First-principles data

## Ni2In-type Zr2Al
r2SCAN results
unit cell volume (6 atoms): 123.4 Å³

## In4PNSb2 (space group Amm2)
PET-MAD-S 1.6 (machine-learned potential) results
unit cell volume: 429.9 Å³
number of formula units Z: 2

## Ba4Ni4SiGe7 (space group Cm)
PBEsol results
unit cell volume (32 atoms): 666.9 Å³
volume per atom: 20.84 Å³

## LaAuAl5 (space group P4/mmm)
vdW-DF results
unit cell volume (Z = 1): 151.1 Å³

## In6TeSe2S12 (space group I4/m)
HSE06 results
unit cell volume: 1086 Å³
number of formula units Z: 2

## Sc2Ru3Pd3C2 (space group P-4m2)
PBE results
unit cell volume (Z = 1): 140.5 Å³

## manganese disulfide (MnS2) (space group Fmm2)
rev-vdW-DF2 results
remark: doubtful: it relaxed to a cell whose proportions differ from the given one's by over 8%
unit cell volume (12 atoms): 192.8 Å³

## LaInSn6 (space group P4/mmm)
r2SCAN results
unit cell volume (Z = 1): 218.6 Å³

## KSn5Br11 (space group C2/m)
r2SCAN+rVV10 results
unit cell volume (Z = 2): 1128 Å³

## CaAuGa (space group Pnma)
r2SCAN results
unit cell volume (12 atoms): 254.9 Å³

## CoCu2AuIn2 (space group P-4m2)
PBEsol results
unit cell volume (Z = 1): 95.14 Å³

## Ga2PAs (space group P-4m2)
PBE+D3(BJ) results
unit cell volume: 173.3 Å³
number of atoms in the cell: 8

## Ru3Co (space group Pmm2)
MACE-MPA-0 (machine-learned potential) results
unit cell volume: 52.62 Å³
number of formula units Z: 1
volume per atom: 13.15 Å³

## TaVCN (space group P3m1)
PBEsol results
unit cell volume: 39.60 Å³
number of atoms in the cell: 4

## HfCuZn (space group P-62m)
SevenNet-0 (machine-learned potential) results
unit cell volume: 144.4 Å³
number of atoms in the cell: 9
volume per atom: 16.04 Å³

## strontiofluorite (strontium fluoride)
r2SCAN0 results
unit cell volume (12 atoms): 191.8 Å³

## AlGaV2O8 (space group Cm)
MACE-MPA-0 (machine-learned potential) results
unit cell volume: 276.7 Å³
number of atoms in the cell: 24

## RuSb4 (space group C222_1)
LDA results
unit cell volume: 489.3 Å³
number of formula units Z: 4

## CoSn (space group Pnma)
r2SCAN results
unit cell volume: 135.7 Å³
number of formula units Z: 4
volume per atom: 16.96 Å³

## V4GaS8 (space group F-43m)
MACE-MPA-0 (machine-learned potential) results
unit cell volume (52 atoms): 919.1 Å³

## HfTiFe2H2 (space group Amm2)
PET-OMat-S (machine-learned potential) results
unit cell volume: 124.2 Å³
number of formula units Z: 2

## CuGaBr4 (space group P-42c)
HSE06 results
unit cell volume: 378.8 Å³
number of atoms in the cell: 12

## Y6LuScO2 (space group Fm-3m)
HSE06 results
unit cell volume: 947.3 Å³
number of atoms in the cell: 40

## MgCdSe2 (space group P3m1)
r2SCAN results
unit cell volume: 330.7 Å³
number of formula units Z: 3